Within r2SCAN-L, Mg3YLu2Ir2Au [Amm2] (remark: doubtful: it includes the strain energy of another functional's geometry) is found to have an energy of mixing ΔE_mix (reference states: Mg3Y3Ir2Au and Mg3Lu3Ir2Au, both in space group P-62m) of 0.434 meV/atom.